Simulation summary

1. B20 iron germanide [P213]: r2SCAN meta-GGA crystallographic density Dx 8.10 g/cm³, formation energy ΔEcp relative to the most competing phases 164 meV/atom, energy of cohesion 4.16 eV/atom, electronic density of states at the Fermi level N(EF) 0.30 per eV per atom
2. orthorhombic W3C2 [Amm2]: r2SCAN meta-GGA crystallographic density Dx 16.49 g/cm³, energy of cohesion 7.89 eV/atom, electronic density of states at the Fermi level N(EF) 0.20 per eV per atom
3. 43.6SiO2–21.2Al2O3–35.2HfO2 glass (mol%): r2SCAN+rVV10 (remark: a learned potential made the glass) mass density ρm 4.74 g/cm³
4. Sb5Se95 glass: r2SCAN+rVV10 (remark: a learned potential made the glass) mass density ρm 4.30 g/cm³
5. Ge25Si8Te40.9Se26.1 glass: a learned potential dens. 4.635 g/cm³, total atomic number density 29.949 atoms/nm³, average number of nearest neighbors per atom 2.697
6. rhombohedral CaTl2S2 [R-3m]: rev-vdW-DF2 crystallographic density Dx 6.12 g/cm³, formation energy ΔEcp relative to the most competing phases 10 meV/atom
7. monoclinic Na4B2O5 [C2/c]: r2SCAN meta-GGA crystallographic density Dx 2.62 g/cm³, formation energy ΔEcp relative to the most competing phases -14 meV/atom, energy of cohesion 5.07 eV/atom
8. orthorhombic Mg4CdSeTe4 [Imm2]: r2SCAN meta-GGA crystallographic density Dx 4.074 g/cm³, mean nearest-neighbor separation 2.718 Å, a 4.524 Å, b-axis length 22.61 Å, lattice parameter c 6.369 Å, average distance from the Mg site to its 4 nearest neighbors 2.766 Å
9. rhombohedral BiLuO2 [R-3m]: r2SCAN meta-GGA crystallographic density Dx 9.86 g/cm³, formation energy ΔEcp relative to the most competing phases 114 meV/atom, energy of cohesion 5.64 eV/atom, electronic density of states at the Fermi level N(EF) 0.11 per eV per atom
10. trigonal TiZr15Zn16N32 [P3m1]: r2SCAN meta-GGA crystallographic density Dx 6.20 g/cm³, formation energy ΔEcp relative to the most competing phases 6 meV/atom, energy of cohesion 5.28 eV/atom
11. triclinic ReW2VO12 [P-1]: r2SCAN meta-GGA crystallographic density Dx 6.44 g/cm³, formation energy ΔEcp relative to the most competing phases 14 meV/atom, energy of cohesion 6.04 eV/atom
12. hexagonal Ti8Si [P6/mmm]: r2SCAN meta-GGA crystallographic density Dx 4.68 g/cm³, formation energy ΔEcp relative to the most competing phases 95 meV/atom, energy of cohesion 4.83 eV/atom, electronic density of states at the Fermi level N(EF) 0.55 per eV per atom
13. 80.2HfO2–19.8Al2O3 glass (mol%): r2SCAN+rVV10 (remark: a learned potential made the glass) dens. 7.793 g/cm³, Young's modulus 152.087 GPa, average coordination number of the cations 5.824, average bond length 2.026 Å, energy of formation from the elements -3.571 eV/atom
14. Ca2Y4PtAu5 [I4/mmm]: r2SCAN meta-GGA crystallographic density Dx 9.756 g/cm³, mean nearest-neighbor separation 3.062 Å, a 5.063 Å, lattice parameter c 21.46 Å, mean bond length at the Au site for 13-fold coordination 3.272 Å, mean bond length at the Pt site for 13-fold coordination 3.240 Å
15. tetragonal CoTa3 [P4/mmm], spin-restricted: r2SCAN meta-GGA crystallographic density Dx 15.58 g/cm³, energy of cohesion 7.13 eV/atom, electronic density of states at the Fermi level N(EF) 0.831 per eV per atom
16. pyrochlore neodymium iridate: r2SCAN meta-GGA crystallographic density Dx 9.28 g/cm³, bulk modulus −V(∂P/∂V) 208 GPa